PBE0 gives the vacancy–H complex (V$_{\mathrm{Si}}$–H$_{\mathrm{i}}$) in α-quartz O$_{2}$Si (P3$_{2}$21) (remark: v_Si–H_i(-3) may not be converged; the host may rearrange around v_Si(-2)) a binding energy (positive if they attract) (v_Si(-2) + H_i(-1) → v_Si–H_i(-3)) of 5.94 eV.
r²SCAN predicts that FeGa$_{2}$Ni (P4/mmm) has a net moment of 0.00 μB/atom.
SevenNet-l3i5 (machine-learned potential) gives AsCa$_{2}$H$_{2}$Mn$_{2}$Sb (P2$_{1}$/m) (2:2 superlattice) (remark: not the ground state) a shear modulus (Hill average) of 15.04 GPa, a Young's modulus (Hill average) of 37.96 GPa, a Poisson's ratio (Hill average) of 0.262, a longitudinal speed of sound in a polycrystal of 3.238 km/s, a transverse speed of sound in a polycrystal of 1.839 km/s and an elastic Debye temperature of 231.7 K.
strained cells' stresses (r2SCAN+rVV10) predicts that GePbSn$_{2}$Te$_{4}$ (Pm) has a longitudinal modulus, as AMSET was given it of 47 GPa.